cubic CrNi4Sc (F-43m) was studied in r²SCAN, where its reflectance at a wavelength of 450 nm equals 51 %, its reflectance at a wavelength of 550 nm equals 60 %, its reflectance at a wavelength of 633 nm equals 62 % and its reflectance at a wavelength of 650 nm equals 64 %.
Within r²SCAN+rVV10, monoclinic Ba2Bi3Sb2 (C2/m) is found to have a reflectance at a wavelength of 450 nm of 52 %, a reflectance at a wavelength of 550 nm of 54 %, a reflectance at a wavelength of 633 nm of 54 % and a reflectance at a wavelength of 650 nm of 54 %.
Within r²SCAN+rVV10, rhombohedral BCl2Hf2 (R-3m) is found to have a reflectance at a wavelength of 450 nm of 18 %, a reflectance at a wavelength of 550 nm of 32 %, a reflectance at a wavelength of 633 nm of 36 % and a reflectance at a wavelength of 650 nm of 35 %.
orthorhombic BPdPt (Pmn2_1) was studied in r²SCAN, where its reflectance at a wavelength of 450 nm equals 44 %, its reflectance at a wavelength of 550 nm equals 48 %, its reflectance at a wavelength of 633 nm equals 47 % and its reflectance at a wavelength of 650 nm equals 47 %.
cubic AgCuSc4 (F-43m) was studied in r²SCAN, where its reflectance at a wavelength of 450 nm equals 49 %, its reflectance at a wavelength of 550 nm equals 62 %, its reflectance at a wavelength of 633 nm equals 57 % and its reflectance at a wavelength of 650 nm equals 57 %.
PdPt2Cu6 (R-3m) was studied in r²SCAN, where its reflectance at a wavelength of 450 nm equals 62 %, its reflectance at a wavelength of 550 nm equals 60 %, its reflectance at a wavelength of 633 nm equals 61 % and its reflectance at a wavelength of 650 nm equals 62 %.
tetragonal AuBa2In (P4/mmm) was studied in r²SCAN, where its reflectance at a wavelength of 450 nm equals 37 %, its reflectance at a wavelength of 550 nm equals 46 %, its reflectance at a wavelength of 633 nm equals 56 % and its reflectance at a wavelength of 650 nm equals 61 %.
Within r²SCAN, RhAu2Zn2 (Cmmm) is found to have a reflectance at a wavelength of 450 nm of 50 %, a reflectance at a wavelength of 550 nm of 59 %, a reflectance at a wavelength of 633 nm of 66 % and a reflectance at a wavelength of 650 nm of 67 %.
Ba2PtZn6Al (R-3m) was studied in r²SCAN, where its reflectance at a wavelength of 450 nm equals 54 %, its reflectance at a wavelength of 550 nm equals 60 %, its reflectance at a wavelength of 633 nm equals 60 % and its reflectance at a wavelength of 650 nm equals 60 %.
Within r²SCAN, orthorhombic Al2NiZr (Pnma) is found to have a reflectance at a wavelength of 450 nm of 42 %, a reflectance at a wavelength of 550 nm of 52 %, a reflectance at a wavelength of 633 nm of 55 % and a reflectance at a wavelength of 650 nm of 56 %.
tetragonal As3Hf2Si (P-4m2) was studied in r²SCAN, where its reflectance at a wavelength of 450 nm equals 49 %, its reflectance at a wavelength of 550 nm equals 48 %, its reflectance at a wavelength of 633 nm equals 48 % and its reflectance at a wavelength of 650 nm equals 48 %.
orthorhombic Al3La2Sn (Pmm2) was studied in r²SCAN, where its reflectance at a wavelength of 450 nm equals 47 %, its reflectance at a wavelength of 550 nm equals 45 %, its reflectance at a wavelength of 633 nm equals 49 % and its reflectance at a wavelength of 650 nm equals 51 %.
tetragonal As2PdY (P4/nmm) was studied in r²SCAN, where its reflectance at a wavelength of 450 nm equals 44 %, its reflectance at a wavelength of 550 nm equals 43 %, its reflectance at a wavelength of 633 nm equals 59 % and its reflectance at a wavelength of 650 nm equals 61 %.
Within r²SCAN+rVV10, tetragonal CaInNSr2 (P4/mmm) is found to have a reflectance at a wavelength of 450 nm of 29 %, a reflectance at a wavelength of 550 nm of 27 %, a reflectance at a wavelength of 633 nm of 26 % and a reflectance at a wavelength of 650 nm of 26 %.
cubic CuInMgNi (F-43m) was studied in r²SCAN, where its reflectance at a wavelength of 450 nm equals 65 %, its reflectance at a wavelength of 550 nm equals 49 %, its reflectance at a wavelength of 633 nm equals 35 % and its reflectance at a wavelength of 650 nm equals 37 %.
Within r²SCAN, tetragonal Ge2Hf2Rh (P4/mbm) is found to have a reflectance at a wavelength of 450 nm of 50 %, a reflectance at a wavelength of 550 nm of 47 %, a reflectance at a wavelength of 633 nm of 49 % and a reflectance at a wavelength of 650 nm of 50 %.